Computed values

When Na3Sr2EuSb2As in Amm2, #38 is calculated with r2SCAN+rVV10, the magnetisation is 0.31 T.
When tetragonal MnV2O4 in I41/a, #88 is calculated with r2SCAN+U, the magnetisation is 0.15 T. In the lab, MnV2O4 (spinel, Fd-3m) shows a saturation moment per atom of 0.293 μB.
When Hf2ZrCo3 in Cmmm is calculated with DFT-r2SCAN, the magnetisation is 0.35 T and the spin polarisation at Fermi level is 60 %.
When K3NpPu3Te8 in R-3m, #166 is calculated with r2SCAN+rVV10, the magnetisation is 0.24 T.
When Na2TiV2S6 in C2/m is calculated with DFT-r2SCAN, the magnetisation is 0.22 T and the spin polarisation at Fermi level is 100 %.
When YAcPuO6 in P-31c, #163 is calculated with DFT-r2SCAN, the magnetisation is 0.16 T.
We ran DFT-r2SCAN on SrTcMnP2 in I-4m2, #119 and found that its magnetisation is 0.36 T and its spin polarisation at Fermi level is -15 %.
We ran DFT-r2SCAN on Ti5Co6Zn in Immm, #71 and found that its magnetisation is 0.30 T and its spin polarisation at Fermi level is 89 %.
When CaLaMgZn in P4mm, #99 is calculated with DFT-r2SCAN, the magnetisation is 0.027 T and the spin polarisation at Fermi level is 0.0 %.
We ran DFT-r2SCAN on Ti6IrAu in Pm-3 and found that its magnetisation is 0.088 T and its spin polarisation at Fermi level is 1 %.
When ZrMn3Pt12 in P4/mmm, #123 is calculated with DFT-r2SCAN, the magnetisation is 0.66 T and the spin polarisation at Fermi level is 16 %.
When NbVZn4 in F-43m, #216 is calculated with DFT-r2SCAN, the magnetisation is 0.099 T and the spin polarisation at Fermi level is -55 %.
We ran r2SCAN+U on RbBaVF6 in P3m1, #156 and found that its magnetisation is 0.17 T.
When Co4Ni3 in P63/m, #176 is calculated with DFT-r2SCAN, the magnetisation is 1.49 T and the spin polarisation at Fermi level is -62 %.
We ran DFT-r2SCAN on NiPd4Pt in P2/m, #10 and found that its magnetisation is 0.37 T and its spin polarisation at Fermi level is -58 %.
We ran DFT-r2SCAN on AcRhSbO6 in P-31c and found that its magnetisation is 0.090 T.
When LiRuO4 in Cmcm, #63 is calculated with DFT-r2SCAN, the magnetisation is 0.15 T and the spin polarisation at Fermi level is 100 %.
When MnScZr2S6 in R3, #146 is calculated with DFT-r2SCAN, the magnetisation is 0.22 T and the spin polarisation at Fermi level is -96 %.
When La3RhSn in Amm2, #38 is calculated with DFT-r2SCAN, the magnetisation is 0.018 T and the spin polarisation at Fermi level is -10 %.
When SnV3O8 in Cm, #8 is calculated with r2SCAN+U, the magnetisation is 0.24 T.
When Rb6MnCl8 in Fm-3m, #225 is calculated with r2SCAN+U+rVV10, the magnetisation is 0.11 T.
When Sc2Mn in I4/mmm, #139 is calculated with DFT-r2SCAN, the magnetisation is 0.40 T and the spin polarisation at Fermi level is -37 %.
We ran DFT-r2SCAN on LaMg2Ni9 in R-3m and found that its magnetisation is 0.23 T and its spin polarisation at Fermi level is -50 %.
When ZnNiFeF6 in P42nm, #102 is calculated with r2SCAN+U, the magnetisation is 0.22 T.